Calculated properties

P-type transport in YAl₃N₄ (space group Cm, no. 8) was studied in r2SCAN + spin-orbit coupling, where its Seebeck coefficient S at T = 600 K and doping concentration 1e+18 cm⁻³ equals 749 uV/K, its Seebeck coefficient S at T = 600 K and doping concentration 1e+19 cm⁻³ equals 551 uV/K, its Seebeck coefficient S at T = 600 K and doping concentration 1e+20 cm⁻³ equals 352 uV/K and its Seebeck coefficient S at T = 600 K and doping concentration 1e+21 cm⁻³ equals 156 uV/K.
P-type transport in Sr₃AlSb₃ (space group Cmce, no. 64) was studied in HSE06 + spin-orbit coupling, where its Seebeck coefficient S at T = 600 K and doping concentration 1e+18 cm⁻³ equals 555 uV/K, its Seebeck coefficient S at T = 600 K and doping concentration 1e+19 cm⁻³ equals 359 uV/K and its Seebeck coefficient S at T = 600 K and doping concentration 1e+20 cm⁻³ equals 174 uV/K.
Within r2SCAN + spin-orbit coupling, holes in Ba2Ca2BiAsO (space group I4mm) (remark: The undoped crystal's own electrons and holes change the coefficient by 10 μV/K or more up to 10¹⁹ per cm³ at 600 K and up to 10¹⁹ at 900 K, and the second set's often at heavier doping and lower temperature too. Those values hang on the gap, and on giving electrons and holes the same relaxation time. r2SCAN usually makes a gap too narrow. HSE06 gives these bands a gap of 0.39 eV) is found to have a Seebeck coefficient S at T = 600 K and doping concentration 1e+18 cm⁻³ of 97 uV/K, a Seebeck coefficient S at T = 600 K and doping concentration 1e+19 cm⁻³ of 250 uV/K and a Seebeck coefficient S at T = 600 K and doping concentration 1e+20 cm⁻³ of 103 uV/K.
Electrons in Bi2SnSe4 (space group R-3m) was studied in r2SCAN + spin-orbit coupling (remark: The undoped crystal's own electrons and holes change the coefficient by 10 μV/K or more up to 10¹⁸ per cm³ at 300 K, up to 10¹⁹ at 600 K and up to 10²⁰ at 900 K, and the second set's often at heavier doping and lower temperature too. Those values, of which some even have their sign reversed, hang on the gap, and on giving electrons and holes the same relaxation time. r2SCAN usually makes a gap too narrow. HSE06 gives these bands a gap of 0.20 eV), where its Seebeck coefficient S at T = 600 K and doping concentration 1e+18 cm⁻³ equals 43 uV/K, its Seebeck coefficient S at T = 600 K and doping concentration 1e+19 cm⁻³ equals -37 uV/K and its Seebeck coefficient S at T = 600 K and doping concentration 1e+20 cm⁻³ equals -86 uV/K.
Within HSE06 + spin-orbit coupling, free carriers (electrons) in InS (indium monosulfide) (space group P6̄m2, no. 187) is found to have a Seebeck coefficient S at T = 600 K and doping concentration 1e+18 cm⁻³ of -370 uV/K, a Seebeck coefficient S at T = 600 K and doping concentration 1e+19 cm⁻³ of -184 uV/K and a Seebeck coefficient S at T = 600 K and doping concentration 1e+20 cm⁻³ of -64 uV/K.
Within r2SCAN + spin-orbit coupling, p-type transport in CaPO₃F·2H₂O (space group P1̄, no. 2) (remark: The holes are so heavy that they may hop rather than move in bands, which the calculation assumes) is found to have a Seebeck coefficient S at T = 600 K and doping concentration 1e+18 cm⁻³ of 793 uV/K, a Seebeck coefficient S at T = 600 K and doping concentration 1e+19 cm⁻³ of 594 uV/K, a Seebeck coefficient S at T = 600 K and doping concentration 1e+20 cm⁻³ of 395 uV/K and a Seebeck coefficient S at T = 600 K and doping concentration 1e+21 cm⁻³ of 193 uV/K.
P-type transport in HfRuIrAl (space group F4̄3m, no. 216) was studied in HSE06 + spin-orbit coupling, where its Seebeck coefficient S at T = 600 K and doping concentration 1e+18 cm⁻³ equals 282 uV/K, its Seebeck coefficient S at T = 600 K and doping concentration 1e+19 cm⁻³ equals 249 uV/K and its Seebeck coefficient S at T = 600 K and doping concentration 1e+20 cm⁻³ equals 102 uV/K.
Free carriers (electrons) in Ba₃P₂S₈ (barium orthothiophosphate) (space group P3̄m1, no. 164) was studied in r2SCAN + spin-orbit coupling, where its Seebeck coefficient S at T = 600 K and doping concentration 1e+18 cm⁻³ equals -515 uV/K, its Seebeck coefficient S at T = 600 K and doping concentration 1e+19 cm⁻³ equals -320 uV/K, its Seebeck coefficient S at T = 600 K and doping concentration 1e+20 cm⁻³ equals -149 uV/K and its Seebeck coefficient S at T = 600 K and doping concentration 1e+21 cm⁻³ equals -41 uV/K.
Holes in KNaMg2Si4O10F2 (space group C2/m) was studied in HSE06 + spin-orbit coupling (remark: The holes are so heavy that they may hop rather than move in bands, which the calculation assumes), where its Seebeck coefficient S at T = 600 K and doping concentration 1e+18 cm⁻³ equals 797 uV/K, its Seebeck coefficient S at T = 600 K and doping concentration 1e+19 cm⁻³ equals 598 uV/K, its Seebeck coefficient S at T = 600 K and doping concentration 1e+20 cm⁻³ equals 400 uV/K and its Seebeck coefficient S at T = 600 K and doping concentration 1e+21 cm⁻³ equals 203 uV/K.
Within r2SCAN + spin-orbit coupling, free carriers (electrons) in CaO₂ (calcium peroxide) (space group Pna2₁, no. 33) is found to have a Seebeck coefficient S at T = 600 K and doping concentration 1e+18 cm⁻³ of -833 uV/K, a Seebeck coefficient S at T = 600 K and doping concentration 1e+19 cm⁻³ of -635 uV/K, a Seebeck coefficient S at T = 600 K and doping concentration 1e+20 cm⁻³ of -437 uV/K and a Seebeck coefficient S at T = 600 K and doping concentration 1e+21 cm⁻³ of -240 uV/K.
Within r2SCAN + spin-orbit coupling, p-type transport in Zn₄P₆ON₁₂ (space group I4̄3m, no. 217) is found to have a Seebeck coefficient S at T = 600 K and doping concentration 1e+18 cm⁻³ of 802 uV/K, a Seebeck coefficient S at T = 600 K and doping concentration 1e+19 cm⁻³ of 603 uV/K, a Seebeck coefficient S at T = 600 K and doping concentration 1e+20 cm⁻³ of 405 uV/K and a Seebeck coefficient S at T = 600 K and doping concentration 1e+21 cm⁻³ of 207 uV/K.
Free carriers (electrons) in Zn₃P₂S₈ (space group P4̄n2, no. 118) was studied in HSE06 + spin-orbit coupling, where its Seebeck coefficient S at T = 600 K and doping concentration 1e+18 cm⁻³ equals -614 uV/K, its Seebeck coefficient S at T = 600 K and doping concentration 1e+19 cm⁻³ equals -416 uV/K, its Seebeck coefficient S at T = 600 K and doping concentration 1e+20 cm⁻³ equals -223 uV/K and its Seebeck coefficient S at T = 600 K and doping concentration 1e+21 cm⁻³ equals -68 uV/K.
Within HSE06 + spin-orbit coupling, p-type transport in RbAsO₂ (rubidium metaarsenite) (space group Pbcm, no. 57) is found to have a Seebeck coefficient S at T = 600 K and doping concentration 1e+18 cm⁻³ of 808 uV/K, a Seebeck coefficient S at T = 600 K and doping concentration 1e+19 cm⁻³ of 609 uV/K, a Seebeck coefficient S at T = 600 K and doping concentration 1e+20 cm⁻³ of 411 uV/K and a Seebeck coefficient S at T = 600 K and doping concentration 1e+21 cm⁻³ of 215 uV/K.
Holes in CaSn2O5 (space group Cmcm) was studied in HSE06 + spin-orbit coupling, where its Seebeck coefficient S at T = 600 K and doping concentration 1e+18 cm⁻³ equals 786 uV/K, its Seebeck coefficient S at T = 600 K and doping concentration 1e+19 cm⁻³ equals 587 uV/K, its Seebeck coefficient S at T = 600 K and doping concentration 1e+20 cm⁻³ equals 389 uV/K and its Seebeck coefficient S at T = 600 K and doping concentration 1e+21 cm⁻³ equals 192 uV/K.
P-type transport in Bi₂(SeO₃)₂(SeO₄) (space group C2/c, no. 15) was studied in HSE06 + spin-orbit coupling, where its Seebeck coefficient S at T = 600 K and doping concentration 1e+18 cm⁻³ equals 749 uV/K, its Seebeck coefficient S at T = 600 K and doping concentration 1e+19 cm⁻³ equals 551 uV/K, its Seebeck coefficient S at T = 600 K and doping concentration 1e+20 cm⁻³ equals 353 uV/K and its Seebeck coefficient S at T = 600 K and doping concentration 1e+21 cm⁻³ equals 160 uV/K.
P-type transport in Y₅ScN₆ (space group C2/m, no. 12) was studied in r2SCAN + spin-orbit coupling (remark: The undoped crystal's own electrons and holes change the coefficient by 10 μV/K or more up to 10¹⁸ per cm³ at 600 K and up to 10¹⁹ at 900 K, and the second set's often at heavier doping and lower temperature too. Those values, of which some even have their sign reversed, hang on the gap, and on giving electrons and holes the same relaxation time. r2SCAN usually makes a gap too narrow. HSE06 gives these bands a gap of 1.05 eV), where its Seebeck coefficient S at T = 600 K and doping concentration 1e+18 cm⁻³ equals 363 uV/K, its Seebeck coefficient S at T = 600 K and doping concentration 1e+19 cm⁻³ equals 416 uV/K, its Seebeck coefficient S at T = 600 K and doping concentration 1e+20 cm⁻³ equals 231 uV/K and its Seebeck coefficient S at T = 600 K and doping concentration 1e+21 cm⁻³ equals 90 uV/K.
Electrons in BaLaGaO4 (space group P212121) was studied in r2SCAN + spin-orbit coupling, where its Seebeck coefficient S at T = 600 K and doping concentration 1e+18 cm⁻³ equals -656 uV/K, its Seebeck coefficient S at T = 600 K and doping concentration 1e+19 cm⁻³ equals -459 uV/K, its Seebeck coefficient S at T = 600 K and doping concentration 1e+20 cm⁻³ equals -267 uV/K and its Seebeck coefficient S at T = 600 K and doping concentration 1e+21 cm⁻³ equals -94 uV/K.
Free carriers (electrons) in Li₆Nb₂O₇ (space group P1̄, no. 2) was studied in r2SCAN + spin-orbit coupling (remark: The undoped crystal's own electrons and holes change the coefficient by 10 μV/K or more up to 10¹⁹ per cm³ at 600 K and up to 10²⁰ at 900 K, and the second set's often at heavier doping and lower temperature too. Those values, of which some even have their sign reversed, hang on the gap, and on giving electrons and holes the same relaxation time. r2SCAN usually makes a gap too narrow. HSE06 gives these bands a gap of 1.28 eV), where its Seebeck coefficient S at T = 600 K and doping concentration 1e+18 cm⁻³ equals -16 uV/K, its Seebeck coefficient S at T = 600 K and doping concentration 1e+19 cm⁻³ equals -299 uV/K, its Seebeck coefficient S at T = 600 K and doping concentration 1e+20 cm⁻³ equals -214 uV/K and its Seebeck coefficient S at T = 600 K and doping concentration 1e+21 cm⁻³ equals -88 uV/K.
Within r2SCAN + spin-orbit coupling, free carriers (electrons) in monoclinic lithium boron nitride is found to have a Seebeck coefficient S at T = 600 K and doping concentration 1e+18 cm⁻³ of -611 uV/K, a Seebeck coefficient S at T = 600 K and doping concentration 1e+19 cm⁻³ of -414 uV/K, a Seebeck coefficient S at T = 600 K and doping concentration 1e+20 cm⁻³ of -224 uV/K and a Seebeck coefficient S at T = 600 K and doping concentration 1e+21 cm⁻³ of -76 uV/K.
Within HSE06 + spin-orbit coupling, holes in BaSrAg2S2F2 (space group P4mm) is found to have a Seebeck coefficient S at T = 600 K and doping concentration 1e+18 cm⁻³ of 697 uV/K, a Seebeck coefficient S at T = 600 K and doping concentration 1e+19 cm⁻³ of 499 uV/K, a Seebeck coefficient S at T = 600 K and doping concentration 1e+20 cm⁻³ of 301 uV/K and a Seebeck coefficient S at T = 600 K and doping concentration 1e+21 cm⁻³ of 108 uV/K.
Within HSE06 + spin-orbit coupling, free carriers (electrons) in Pb₂Bi₂Se₅ (space group P3̄m1, no. 164) is found to have a Seebeck coefficient S at T = 600 K and doping concentration 1e+18 cm⁻³ of -199 uV/K, a Seebeck coefficient S at T = 600 K and doping concentration 1e+19 cm⁻³ of -198 uV/K and a Seebeck coefficient S at T = 600 K and doping concentration 1e+20 cm⁻³ of -79 uV/K.
Electrons in Sb2O5 (space group C2/c) was studied in r2SCAN + spin-orbit coupling, where its Seebeck coefficient S at T = 600 K and doping concentration 1e+18 cm⁻³ equals -410 uV/K, its Seebeck coefficient S at T = 600 K and doping concentration 1e+19 cm⁻³ equals -220 uV/K and its Seebeck coefficient S at T = 600 K and doping concentration 1e+20 cm⁻³ equals -75 uV/K.
Free carriers (electrons) in BaIn₂O₄ (space group Pnma, no. 62) was studied in HSE06 + spin-orbit coupling, where its Seebeck coefficient S at T = 600 K and doping concentration 1e+18 cm⁻³ equals -419 uV/K, its Seebeck coefficient S at T = 600 K and doping concentration 1e+19 cm⁻³ equals -228 uV/K and its Seebeck coefficient S at T = 600 K and doping concentration 1e+20 cm⁻³ equals -81 uV/K.
P-type transport in PrSF (space group P4/nmm, no. 129) was studied in DFT-HSE06, where its Seebeck coefficient S at T = 600 K and doping concentration 1e+18 cm⁻³ equals 657 uV/K, its Seebeck coefficient S at T = 600 K and doping concentration 1e+19 cm⁻³ equals 459 uV/K, its Seebeck coefficient S at T = 600 K and doping concentration 1e+20 cm⁻³ equals 264 uV/K and its Seebeck coefficient S at T = 600 K and doping concentration 1e+21 cm⁻³ equals 105 uV/K.